Computed values

1. C1 O2 (space group #136), pressure: 1.5 GPa: HSE06+D3 calculated direct band gap 8.975 eV
2. Al1 Ca1 In1 Se4 (space group #82): LDA (remark: doubtful: it relaxed to a cell whose proportions differ from the given one's by over 8%) average volume per atom 26 Å³ per atom
3. Bi2 Nb1 Ti5 (space group #139): r²SCAN Ti 3d partial density of states at the Fermi level per eV per Ti atom 1.14, Nb 4d partial density of states at the Fermi level per eV per Nb atom 0.54, Bi 6s partial density of states at the Fermi level per eV per Bi atom 0.018, Bi 6p partial density of states at the Fermi level per eV per Bi atom 0.11
4. Cu1 Mg1 Ni1 Sc1 (space group #216): r²SCAN unscreened Drude ħω_p 6.01 eV, lowest plasmon frequency 13.27 eV, plasmonic FOM (−Re ε/Im ε) at 633 nm 0.57, opaque-surface solar absorptance α_sol 33 %, daylight transmittance of a 10 nm film 42 %, mean ε2 over 800–2500 nm (interband only, no Drude term) 23